DFT results

We ran HSE06 + spin-orbit coupling on holes in trigonal AlGeP in P3m1 and found that its Seebeck coefficient at 300 K (doping 1e+18 per cm³) is 392 μV/K, its Seebeck coefficient at 300 K (doping 1e+19 per cm³) is 207 μV/K, its Seebeck coefficient at 300 K (doping 1e+20 per cm³) is 72 μV/K and its Seebeck coefficient at 300 K (doping 1e+21 per cm³) is 20 μV/K.

When trigonal NiPd₃Cu₂ in P-3m1 (u: 5.0, j: 0.1, double counting: fixed, bands: pbesol, kelvin: 600) is calculated with PBEsol+DMFT at 600 K with U = 5 eV, J = 0.1 eV and a fixed double counting, paramagnetic, the paramagnet's gap by DMFT is 0.0 eV, the paramagnet's largest lasting local moment along one axis by DMFT is 0.71 μB and the largest instantaneous local moment along one axis by DMFT is 1.04 μB.

When tetragonal Mg₂HfTiIr₂Zn₂ in P-4m2 is calculated with rev-vdW-DF2, the volume is 15.9 Å³/atom.

When Ta3RhGe2C in F-43m is calculated with r²SCAN, the elongation of the equilibrium shape is 1, the flatness of the equilibrium shape is 1, the mean surface energy of the equilibrium shape is 1.44 J/m² and the formation energy of a 5 nm particle is -0.172 eV per atom.

We ran r2SCAN+rVV10 with HSE06 band edges on Sb on Te's site in Bi2WO4(TeO3)2 in C2/c (in the growth that favours it most) and found that its formation energy with Fermi level at valence band top (charge +1) is 0.16 eV and its formation energy with Fermi level at valence band top (charge -1) is 2.87 eV.

When monoclinic C₂H₆Zn in P2₁/c is calculated with MACE-MPA-0 (machine-learned potential) (remark: doubtful: it includes the strain energy of another functional's geometry), the formation energy is -0.16 eV/atom.

When the point defect Hᵢ in orthorhombic GaTeCl in Pnnm (at the defect's most favorable μ limit) is calculated with r2SCAN+rVV10 with HSE06 band edges, the formation energy with Fermi level in mid gap is 1.78 eV.

When orthorhombic La₂PtAl in Amm2 is calculated with r²SCAN, the colour CIELAB (L*) is 80, the colour CIELAB (a*) is 0.00, the colour CIELAB (b*) is 6 and the colour CIELAB (C*) is 6.

When the (210) orthorhombic LaAu surface in Pnma (outermost layer Au, subsurface La) is calculated with r²SCAN, the surface energy is 0.82 J/m2.

We ran HSE06 on orthorhombic MgGa₂O₄ in Cmcm (remark: doubtful: it includes the strain energy of another functional's geometry) and found that its formation energy is -2.12 eV/atom.

When tetragonal In₂BiSe in I4₁/amd is calculated with r2SCAN+rVV10, the reflectance (450 nm) is 62 %, the reflectance (550 nm) is 56 %, the reflectance (633 nm) is 53 % and the reflectance (650 nm) is 52 %.

We ran r2SCAN with HSE06 band edges on the point defect Ni_V in monoclinic AlVO₄ in C2/m (remark: further charges may be stable) and found that its emission width at 300 K (hole capture at charge -2) is 0.54 eV.

We ran r²SCAN on IrSnTe4 in C2/m and found that its shortest distance from Sn to its first shell of neighbours is 2.930 Å and its longest distance from Sn to its first shell of neighbours is 2.965 Å.

When triclinic C₃₆H₂₀N₁₀O₁₀Pb₂ in P-1 is calculated with r2SCAN+rVV10, the electrons per atom (filled shells, Pb 6s) is 1.9, the band centre from the valence band top (filled shells, Pb 6s) is -5.01 eV, the electrons per atom (filled shells, Pb 6p) is 1.0, the band centre from the valence band top (filled shells, Pb 6p) is -3.05 eV, the electrons per atom (filled shells, C 2p) is 2.7 and the band centre from the valence band top (filled shells, C 2p) is -5.05 eV.

When I4/m CsAgO(110) on Fm-3m CaSe(100) is calculated with r2SCAN+rVV10 with HSE06 band edges, the valence offset (film less substrate) is -0.394 eV and the conduction offset (film less substrate) is -0.507 eV.

When tetragonal TiPt₉Cu₂ in I4/mmm (56% unlike-species pairs, I4/mmm ordering) is calculated with PBEsol, the density of states within about 0.4 eV of the Fermi level is 0.866 states/eV per atom and the energy relative to the P4/mmm order is -3.381 meV/atom.